Simulation summary

Task: estimate the r2SCAN+rVV10 with HSE06 band edges result for a silver-on-cadmium antisite defect in monoclinic AgCdInSe₃ [Cm].
Answer: E(-/0) - E_VBM 0.23 eV and E_CBM - E(-/0) 0.51 eV

Task: estimate the DFT-HSE06 result for a magnesium dopant on an aluminum site in cubic ordered Ga₀.₇₅Al₀.₂₅P [P4̄3m].
Answer: E(-/0) - E_VBM 0.08 eV and E_CBM - E(-/0) 2.22 eV

Q: What does r2SCAN with HSE06 band edges give for a zinc dopant on a lithium site in monoclinic Li₅ReO₆ [C2/m] (4g (0, 0.32, 0)) (remark: further charges may be stable)?
A: The E(0/+) - E_VBM is 2.66 eV.

Q: What does r2SCAN with HSE06 band edges give for a molybdenum-on-yttrium antisite defect in tetragonal Y₂Mo₃O₁₂ [P4̄2₁m]?
A: The E(-/0) - E_VBM is 4.80 eV and the E_CBM - E(-/0) is 0.22 eV.

Task: estimate the DFT-HSE06 result for an indium vacancy in Rh2O3(II)-type In₂O₃.
Answer: E(2+/3+) - E_VBM 0.68 eV, E_CBM - E(2+/3+) 1.79 eV, E(+/2+) - E_VBM 0.74 eV, E_CBM - E(+/2+) 1.74 eV, E(-/+) - E_VBM 1.75 eV and E_CBM - E(-/+) 0.73 eV

Q: What does DFT-HSE06 give for a strontium dopant on a hafnium site in baddeleyite-type HfO₂ (remark: the host may rearrange around Sr_Hf(+1); the host may rearrange around Sr_Hf(0))?
A: The E(0/+) - E_VBM is 0.59 eV and the E_CBM - E(0/+) is 5.10 eV.

Task: estimate the r2SCAN with HSE06 band edges result for N vacancy in wurtzite InN [P63mc] (remark: further charges may be stable).
Answer: E(0/+) - E_VBM 0.67 eV and E_CBM - E(0/+) 0.00 eV

Q: What does DFT-HSE06 give for a manganese dopant on a tin site in trigonal BiSnSbO₆ [P3̄1c]?
A: The E(-/0) - E_VBM is 1.51 eV, the E_CBM - E(-/0) is 1.93 eV, the E(2-/-) - E_VBM is 2.31 eV and the E_CBM - E(2-/-) is 1.14 eV.